formula & space group & case & functional & cubic anharmonic force as a percentage of the harmonic force at classical thermal displacements & percent 4-phonon contribution to τ⁻¹ of heat-carrying phonons & coherence contribution to lattice thermal conductivity in percent \\
\hline
Al(SO4)F & C2/c, no. 15 & at 600 K & r2SCAN & 17 & 31 & 19 \\
FeCrO3 & R-3 & at 600 K & r2SCAN+U & 19 & 9 & 7 \\